Computed values

Compound, Functional, Result
beta-cesium lead iodide dibromide, r2SCAN shifted to the HSE06 gap + spin-orbit coupling, calculated energy difference ΔE (absorption onset minus band gap) 0.09 eV; direct-transition absorption onset at α = 10 × 10⁴ cm⁻¹ 2.43 eV; direct absorption coefficient at 589 nm 3.7 per μm; photovoltaic efficiency limit of a 0.5 μm film from direct optical transitions 29.1 %
monolayer HfSe2 on Cu(110), r2SCAN+rVV10, work per unit area to rigidly separate the interface 0.995 J/m^2; monolayer–substrate separation 2.216 angstrom; work function Φ of the contact 4.471 eV; change in vacuum level upon adsorption of the 2D material 0.350 eV